Calculated properties

HSE12 predicts that U$_2$PN$_2$ in P$\bar{3}$m1, #164 (remark: doubtful) has a conventional cell volume of 82.84 Å³, a number of atoms in the cell of 5 and a volume per atom of 16.57 Å³. DFT (PBEsol) gives YAgSTe in P21 a conventional cell volume (Z = 2) of 196.1 Å³ and a volume per atom of 24.51 Å³. r2SCAN meta-GGA gives TiTc3 in P4/mmm a conventional cell volume (4 atoms) of 58.08 Å³ and a volume per atom of 14.52 Å³. DFT (PBE) gives GaRbSiO$_4$ in P6$_3$, #173 a conventional cell volume of 225.4 Å³, a number of formula units Z of 2 and a volume per atom of 16.10 Å³. rVV10 gives BiZn$_4$TeSBr in I$\bar{4}$m2, #119 a conventional cell volume of 392.0 Å³ and a number of atoms in the cell of 16. MACE-MPA-0 (machine-learned potential) predicts that LaGd5IrSe2 in Amm2 has a conventional cell volume (Z = 2) of 474.8 Å³. LAK gives CaScCu2Si2 in P-3m1 a conventional cell volume of 108.0 Å³, a number of formula units Z of 1 and a volume per atom of 18.01 Å³. r²SCAN+rVV10 predicts that Hg2GeO4 in Fddd has a conventional cell volume of 802.5 Å³, a number of formula units Z of 8 and a volume per atom of 14.33 Å³.